Within PBEsol+DMFT, Mo3VSe5Te3 (Pm) is found to have a Sommerfeld coefficient γ of 10.94 mJ/(mol K²).
sodium (Na) (Im3̄m) was studied in r2SCAN meta-GGA, where its isochoric heat capacity CV at T = 50 K equals 14.8 J/(mol K), its isochoric heat capacity CV at T = 100 K equals 21.5 J/(mol K), its isochoric heat capacity CV at T = 200 K equals 24.0 J/(mol K), its isochoric heat capacity CV at T = 298 K equals 24.5 J/(mol K), its isochoric heat capacity CV at T = 600 K equals 24.8 J/(mol K) and its isochoric heat capacity CV at T = 1000 K equals 24.9 J/(mol K). Experimentally, Na (Im-3m) has a heat capacity of 28.4 J/(mol K) (bcc, 298 K).
MgNiSn₂ (Cmmm) was studied in PBEsol+DMFT, where its Sommerfeld coefficient γ equals 3.560 mJ/(mol K²).
Co₃NiP₄ (Pm) was studied in r2SCAN meta-GGA, where its E_hull equals 51 meV atom⁻¹, its E_coh equals 4.51 eV per atom, its D(EF) equals 0.47 per eV per atom, its unenhanced Sommerfeld coefficient γ equals 8.80 mJ/(mol K²) and its density equals 6.50 g/cm3.